First-principles data

[r2SCAN] PuNi3-type ThFe3: ⟨q_Bader⟩(Th) = 1.17 e, ⟨q_Bader⟩(Fe) = -0.39 e
[r²SCAN+U] CuCd(AsO4)(OH) (Pnma): ⟨q_Bader⟩(Cu) = 1.30 e, ⟨q_Bader⟩(Cd) = 1.41 e, ⟨q_Bader⟩(H) = 0.65 e, ⟨q_Bader⟩(As) = 2.79 e, ⟨q_Bader⟩(O) = -1.23 e
[r²SCAN+rVV10] CsK2BSe3 (Pmmn): ⟨q_Bader⟩(Cs) = 0.82 e, ⟨q_Bader⟩(K) = 0.79 e, ⟨q_Bader⟩(B) = 0.95 e, ⟨q_Bader⟩(Se) = -1.12 e
[r2SCAN] IrF3 (iridium(III) fluoride) (Fd-3m): ⟨q_Bader⟩(Ir) = 1.77 e, ⟨q_Bader⟩(F) = -0.59 e